DFT results

* Ti$_5$TaIr$_2$ in P$\bar{4}$m2: DFT (r2SCAN) total magnetic moment per formula unit 0.00 μB
* Sr$_2$HfMnO$_6$ in P4/mmm: PW91 (remark: not the ground state) total magnetic moment per formula unit 3.00 μB
* Ti$_3$Co$_4$Al in P4/mmm: MS0 total magnetic moment per formula unit 2.99 μB
* Cr8PaSn7GeAs7O48 in Cmm2: r²SCAN+U (remark: the magnetic order is undecided) total magnetic moment per formula unit 6.00 μB